| Formula | Symmetry | System | Functional | Remark | Result |
|---|---|---|---|---|---|
| Y8C3O2 | C2/m, monoclinic | - | r2SCAN | - | mean net atomic charge of Y from Bader analysis 1.52 e; mean net atomic charge of C from Bader analysis -2.39 e; mean net atomic charge of O from Bader analysis -1.56 e |
| SrPd2ZnGa | I-4m2, tetragonal | - | r2SCAN | - | zz component of the Ga electric-field-gradient tensor in its principal axis system -1.60 ×10²¹ V/m²; EFG asymmetry parameter η at the Ga site 0.00; absolute value of the nuclear quadrupole coupling constant of gallium 6.61 MHz; highest ν_NQR(Ga) 3.30 MHz |
| K2SrZnBi2 | Pmc2_1, orthorhombic | - | r2SCAN+rVV10 | - | absolute value of the nuclear quadrupole coupling constant of zinc 6.07 MHz; highest ν_NQR(Zn) 1.65 MHz |
| LaPdO3 | Pnma | (100) surface, ending in 2 O over La | r2SCAN | - | WF 5.3 eV |
| Sn7Ge4Si | P3m1, trigonal | biaxial ε_∥ = +1.6%, (0001) plane | r2SCAN | - | average DOS within approximately ±0.4 eV of the Fermi level 0.094 states/eV per atom; strain energy 5.087 meV/atom; direction-averaged in-plane stress σ_ip (positive for tension) 1.670 GPa |
| Cu3Ge (001) [Pmmn]/ThOS (001) [P4/nmm] contact | - | - | r2SCAN+rVV10 with HSE06 band edges | this method failed a lab check: a barrier's change between two metals on one substrate | electron Schottky barrier -0.22 eV; hole Schottky barrier 2.07 eV |
| Ca4GeSe5 | I4 | - | r2SCAN + SOC | - | spin-splitting energy ΔE (VB) 0.00 meV; magnitude of the conduction-band spin splitting 0.00 meV |
| AgSeO4 | P-1, triclinic | - | r2SCAN | - | mean net atomic charge of Ag from Bader analysis 1.13 e; mean net atomic charge of Se from Bader analysis 2.93 e; mean net atomic charge of O from Bader analysis -1.01 e |
| La2IrGa2 | C2/m, monoclinic | - | r2SCAN | - | bare Drude plasma energy 3.00 eV; minimum unscreened plasma energy over polarizations 2.09 eV; lowest plasmon energy 12.78 eV; plasmonic FOM (−Re ε/Im ε) at 633 nm 0.33; solar energy absorption of an opaque layer 44 %; T_lum (film thickness 10 nm) 35 % |
| Rb3PaGe2O8 | P-3m1, trigonal | - | r2SCAN | - | E_above_hull 24 meV/atom; cohesive energy E_c 5.19 eV per atom; density 5.00 g/cm3; E_form (SOC) -2.410 eV per atom |
| Pd6AuTe | Fm-3m, cubic | - | r2SCAN | - | mean net atomic charge of Pd from Bader analysis -0.04 e; mean net atomic charge of Au from Bader analysis -0.17 e; mean net atomic charge of Te from Bader analysis 0.43 e |
| Cs2Na2CeS4 | C2/m, monoclinic | - | r2SCAN+rVV10 | - | energy separation between the two highest valence bands 0.10 eV |
| MgZn(SO4)2 | P2_1/c, monoclinic | - | r2SCAN | has imaginary modes | high-frequency dielectric constant ε_∞ 2.66; refractive index n 1.63; n_max − n_min 0.015; reflectivity below the band gap 0.058; optical polarizability 11.7 Å³ per formula unit; highest polar longitudinal optical phonon frequency 1274 cm^-1 |
| In3GaSbPAs2 | Cm, monoclinic | - | LDA | - | frequency of the lowest Γ-point optical mode (negative values denote imaginary frequencies) 36.04 cm^-1 |
| Tb (0001) [P6_3/mmc]/AlSb (110) [F-43m] interface | - | - | r2SCAN+rVV10 | this method failed a lab check: work of separation | interfacial work of separation 1.99 J m⁻² |
| Pd3Bi2Se2 | I2_13, cubic | - | r2SCAN | - | zz component of the Bi electric-field-gradient tensor in its principal axis system 22.9 ×10²¹ V/m²; EFG asymmetry parameter η at the Bi site 0.00; absolute value of the nuclear quadrupole coupling constant of bismuth 233 MHz; highest ν_NQR(Bi) 38.9 MHz; zz component of the Se electric-field-gradient tensor in its principal axis system 1.69 ×10²¹ V/m²; EFG asymmetry parameter η at the Se site 0.00 |
| Bi2SbTe | R-3m | - | r2SCAN+rVV10 | - | ε_1 at 633 nm -36; imaginary part of the dielectric function at 633 nm 15 |
| RhPd3Sb2 | Ibam, orthorhombic | - | r2SCAN | - | mean net atomic charge of Rh from Bader analysis -0.35 e; mean net atomic charge of Pd from Bader analysis -0.24 e; mean net atomic charge of Sb from Bader analysis 0.53 e |
| chalcopyrite LiAlTe2 | - | Te-on-Al antisite defect | HSE06 | - | trap level E_t − E_v (−/2−) 2.53 eV; trap depth E_c − E_t (−/2−) 0.55 eV; trap level E_t − E_v (2−/3−) 2.66 eV; trap depth E_c − E_t (2−/3−) 0.42 eV |
| W | Im-3m | Al substituting for W, 1 in 32 | optB88-vdW | - | average DOS within approximately ±0.4 eV of the Fermi level 0.440 states/eV per atom |
| NiRuCuGe | F-43m, cubic | - | r2SCAN | metallic, and in good metals electrons carry most of the heat | B/G ratio 3.15; longitudinal elastic wave velocity (v_l) 5.57 km s⁻¹; v_t 2.63 km s⁻¹; mean acoustic wave velocity 2.96 km s⁻¹; T_D 382 K; amorphous limit of the lattice thermal conductivity 1.1 W m⁻¹ K⁻¹ |
| RbNa3Ag2Bi2 | Pm, monoclinic | - | r2SCAN+rVV10 | - | electron density-of-states effective mass 0.18 m_e; conduction-band effective DOS at 300 K 2e+18 per cm³; energy separation to the next conduction band 0.67 eV; m_h 0.61 m_e; m*_DOS,h 1.1 m_e; 300 K effective density of valence-band states N_V 2.9e+19 per cm³ |
| Cs2AgBiBr6 double perovskite | - | - | revPBE+D3 | the highest polar mode's | transverse optical phonon frequency at the Γ point 139 cm^-1 |
| Ba5Se4S | Immm | at 600 K | r2SCAN+rVV10 | - | heat-carrier mean free path (median) 18 nm; median group speed of heat-conducting phonon modes 1.8 km s⁻¹; thermal-conductivity-weighted median phonon lifetime 9.9 ps |
| Ge2In2STe4 | P-3m1, trigonal | - | LDA | doubtful: the cell is unstable against strain in DFT | Hill shear modulus 12.30 GPa; Hill-averaged Young's modulus 33.33 GPa; elastic stiffness coefficient c11 83.18 GPa; elastic stiffness coefficient c12 34.35 GPa; elastic stiffness coefficient c13 22.94 GPa; elastic stiffness coefficient c33 42.43 GPa |
| Cu4P3Se4 | P-1 | - | r2SCAN | - | √⟨u²⟩ per Cartesian component for Cu at 0 K 0.057 Å; √⟨u²⟩ per Cartesian component for P at 0 K 0.048 Å; √⟨u²⟩ per Cartesian component for Se at 0 K 0.044 Å |
| C8H24O12Si8 | R-3, rhombohedral | - | r2SCAN+rVV10 | - | calculated band gap 6.2 eV |
| Nb2MoIr | P4/mmm, tetragonal | - | r2SCAN | - | E_form -0.3 eV per atom |
| Tl2SiS3 | P-1, triclinic | Tl-on-S antisite defect, 2i site, fractional coordinates 0.13, 0.51, 0.23, growth regime where this defect forms most readily | r2SCAN+rVV10 with HSE06 band edges | further charges may be stable | formation energy with the Fermi level at midgap 1.35 eV |
| Sc9ZrIn2 | P4/mmm, tetragonal | - | r2SCAN | - | number of interstitial electrons per formula unit 0.27 |
| Cu3PS4 | I-42m, tetragonal | calculated at 300 K | r2SCAN | - | frequency below which phonons contribute 50% of κ_L 41 cm^-1; frequency below which phonons contribute 90% of κ_L 69 cm^-1 |
| Fe9(PO4)8 | P-1, triclinic | - | r2SCAN+U shifted to the HSE06 gap | - | long-wavelength limit of the optical refractive index n_∞ 1.83; high-frequency dielectric constant ε_∞ 3.34; RI at 589 nm 1.86; birefringence Δn at long wavelengths 0.046; birefringence at a wavelength of 589 nm 0.226; optical absorption edge at 1 μm⁻¹ (direct transitions only) 1.95 eV |